Q: What does r²SCAN give for the (100) surface plane of AsK3Se3 (space group P2_13)?
A: The VBM depth below vacuum is 4.18 eV.

Q: What does HSE give for the (001) surface plane of Na3NbSe4 (space group I-43m) (14.7 Å thin film)?
A: The VBM depth below vacuum is 6.30 eV.